DFT results

| compound | space group | theory | result |
|---|---|---|---|
| AgCuGe4P6 | #8 | r2SCAN meta-GGA | unit cell volume 480.4 Å³; number of atoms in the cell 24 |
| SnTi2CaO6 | #31 | HSE06 hybrid DFT | cell volume (Z = 2) 238.0 Å³; volume per atom 11.90 Å³ |
| T′-CuLa2O4 | #139 | DFT (PBE) | cell volume V (Z = 2) 205.0 Å³ |
| CuAl2-type Ta2Ni | I4/mcm | SevenNet-l3i5 (machine-learned potential) | volume of the conventional unit cell 188.9 Å³; number of formula units Z 4 |